DFT results

| Formula | Symmetry | Method | Result |
|---|---|---|---|
| CdCu2S2Se2Sn | C2, no. 5 | HSE06 with spin-orbit coupling where it matters, at 300 K | m*_DOS,h (HSE06) 1.03 m_e |
| AlLa2Pt6 | P-3m1, no. 164 | r²SCAN | Al 3p PDOS per atom integrated over occupied states 2.1; E_F-referenced center of mass of the occupied Al 3p partial DOS -4.08 eV |